1. ordered Ga0.75In0.25N [C2/m]: SevenNet-l3i5 (machine-learned potential) conventional cell volume 179.7 Å³, number of atoms in the cell 16
2. Nb3Mo3PbGe [R3]: HSE06 conventional cell volume (hexagonal axes, 24 atoms) 402.1 Å³
3. ordered ScIn0.5Ga0.5O3 [R3]: r²SCAN unit cell volume (hexagonal axes, 30 atoms) 345.7 Å³
4. Ni4Sb3Te2 [P63/mmc]: r²SCAN cell volume V (18 atoms) 355.0 Å³
5. Pd3K8H8 [C2/m]: r²SCAN unit cell volume 833.0 Å³, number of formula units Z 2, volume per atom 21.92 Å³
6. Pb6OTe5 [C2/m]: SevenNet-0 (machine-learned potential) cell volume 801.4 Å³, number of atoms in the cell 24
7. Ga5Sb2AsSe3 [Pmm2]: r²SCAN conventional cell volume (11 atoms) 295.8 Å³
8. Fe4B3 [C2/c]: PBEsol unit cell volume 231.5 Å³, number of atoms in the cell 28, volume per atom 8.269 Å³
9. K2Ba2Ta3O10 [I4/mmm]: r²SCAN unit cell volume (34 atoms) 479.4 Å³
10. KAsS2 [Pc]: rev-vdW-DF2 conventional cell volume 228.6 Å³, number of atoms in the cell 8, volume per atom 28.57 Å³
11. SrBaSTe [R3m]: optPBE-vdW unit cell volume (hexagonal axes) 425.5 Å³, number of formula units Z 3
12. AuAg2InO2 [P21/m]: r²SCAN unit-cell volume (12 atoms) 227.9 Å³
13. Al2Ga2Ba [I4/mmm]: r²SCAN unit cell volume (Z = 2) 224.5 Å³, volume per atom 22.45 Å³
14. Hg2SiSe4 [I-4]: r²SCAN cell volume V 372.1 Å³, number of formula units Z 2
15. NiCo4 [C2/m]: MACE-MPA-0 (machine-learned potential) volume of the unit cell 109.3 Å³, number of formula units Z 2, volume per atom 10.93 Å³
16. Pd7W [I4/mmm]: r²SCAN conventional cell volume 239.5 Å³, number of formula units Z 2
17. Re2YLaCSi2 [Cm]: HSE06 unit cell volume (Z = 2) 251.5 Å³, volume per atom 17.96 Å³
18. PdRhLaGe2 [P4/nmm]: r²SCAN unit cell volume (10 atoms) 189.9 Å³
19. PtNiGe2 [Pmn21]: PET-MAD-S 1.6 (machine-learned potential) unit cell volume 120.0 Å³, number of atoms in the cell 8, volume per atom 15.00 Å³
20. Cu3Sn [I4/mmm]: r²SCAN cell volume (Z = 2) 112.0 Å³
21. Sn4PbO9 [C2]: SG4 unit cell volume (28 atoms) 436.2 Å³
22. In2NP [Cm]: r²SCAN conventional cell volume 484.6 Å³, number of formula units Z 6, volume per atom 20.19 Å³
23. Sn3Ti2O10 [Cmmm]: r²SCAN volume of the unit cell 685.2 Å³, number of formula units Z 4
24. Ge3ZnO4 [Pm]: LDA cell volume V (Z = 1) 111.6 Å³
25. InCdNaI3Br [Pnma]: r²SCAN conventional cell volume 985.9 Å³, number of atoms in the cell 28
26. Hf2Sc4Si6O19N2 [C2/m]: r²SCAN volume of the unit cell 759.7 Å³, number of atoms in the cell 66, volume per atom 11.51 Å³
27. MnP-type nickel germanide: PBE unit cell volume 109.6 Å³, number of atoms in the cell 8
28. calcium titanate [Imma]: r²SCAN cell volume V (Z = 4) 225.2 Å³
29. Cr2CuS3Br [R-3m]: r2SCAN+rVV10 cell volume (hexagonal axes) 760.6 Å³, number of atoms in the cell 42
30. Al3B3N4Sb2 [Cm]: LDA unit-cell volume (24 atoms) 326.7 Å³, volume per atom 13.61 Å³
31. Ba3VIr2O9 [P63/mmc]: PBE+U volume of the conventional unit cell 407.7 Å³, number of atoms in the cell 30
32. HgZnMgO3 [P2/m]: HSE06 unit cell volume 143.8 Å³, number of atoms in the cell 12